Task: estimate the r2SCAN, quasi-harmonic to first order, at constant pressure, with the electrons' part, if any result for Y2AgZn16 [R3m].
Answer: heat capacity at constant pressure at 300 K (r2SCAN) 475 J/(mol K)

Q: What does r2SCAN+rVV10, quasi-harmonic to first order, at constant pressure, with the electrons' part, if any give for Sb3Te2 [P-3m1]?
A: The heat capacity at constant pressure at 300 K (r2SCAN) is 124.5 J/(mol K).

Task: estimate the r2SCAN+rVV10, quasi-harmonic to first order, at constant pressure, with the electrons' part, if any result for Al5Mn13Cu6Te24 [C222, no. 21].
Answer: heat capacity at constant pressure at 300 K (r2SCAN) 1147 J/(mol K)

Task: estimate the r2SCAN, quasi-harmonic to first order, at constant pressure, with the electrons' part, if any result for Sc3AsTe2 [C2/m, no. 12].
Answer: heat capacity at constant pressure at 300 K (r2SCAN) 147.0 J/(mol K)

Task: estimate the r2SCAN, quasi-harmonic to first order, at constant pressure, with the electrons' part, if any result for Ni6TbGe4 [P-6m2, no. 187].
Answer: heat capacity at constant pressure at 300 K (r2SCAN) 266 J/(mol K)

Q: What does r2SCAN, quasi-harmonic to first order, at constant pressure, with the electrons' part, if any give for CoLaTeO6 [P6322, no. 182]?
A: The heat capacity at constant pressure at 300 K (r2SCAN) is 164.7 J/(mol K).

Q: What does r2SCAN, quasi-harmonic to first order, at constant pressure, with the electrons' part, if any give for Zr4InC2 [Cmcm]?
A: The heat capacity at constant pressure at 300 K (r2SCAN) is 154.0 J/(mol K).

Task: estimate the r2SCAN, quasi-harmonic to first order, at constant pressure, with the electrons' part, if any result for TlRaO3 [Pm-3m].
Answer: heat capacity at constant pressure at 300 K (r2SCAN) 119.0 J/(mol K)

Task: estimate the r2SCAN, quasi-harmonic to first order, at constant pressure, with the electrons' part, if any result for Cd23Th6 [Fm-3m, no. 225].
Answer: heat capacity at constant pressure at 300 K (r2SCAN) 745 J/(mol K)

Task: estimate the r2SCAN+rVV10, quasi-harmonic to first order, at constant pressure, with the electrons' part, if any result for Zn3BeS4 [R3m].
Answer: heat capacity at constant pressure at 300 K (r2SCAN) 174.4 J/(mol K)

Q: What does r2SCAN+rVV10, quasi-harmonic to first order, at constant pressure, with the electrons' part, if any give for Sn4NaSe5 [I4/m, no. 87]?
A: The heat capacity at constant pressure at 300 K (r2SCAN) is 263 J/(mol K).

Task: estimate the r2SCAN, quasi-harmonic to first order, at constant pressure, with the electrons' part, if any result for Hf3LaN4 [P63/mmc, no. 194].
Answer: heat capacity at constant pressure at 300 K (r2SCAN) 166.4 J/(mol K)

Q: What does r2SCAN+rVV10, quasi-harmonic to first order, at constant pressure, with the electrons' part, if any give for ZrOTe [P4/nmm]?
A: The heat capacity at constant pressure at 300 K (r2SCAN) is 65.4 J/(mol K).

Q: What does r2SCAN, quasi-harmonic to first order, at constant pressure, with the electrons' part, if any give for ordered HfGe0.25Si0.75 [P21/m, no. 11]?
A: The heat capacity at constant pressure at 300 K (r2SCAN) is 45.8 J/(mol K).

Q: What does r2SCAN, quasi-harmonic to first order, at constant pressure, with the electrons' part, if any give for Mn2BN [P-6m2, no. 187]?
A: The heat capacity at constant pressure at 300 K (r2SCAN) is 71.2 J/(mol K).

Q: What does r2SCAN, quasi-harmonic to first order, at constant pressure, with the electrons' part, if any give for IrTiSbO6 [P42nm, no. 102]?
A: The heat capacity at constant pressure at 300 K (r2SCAN) is 163.8 J/(mol K).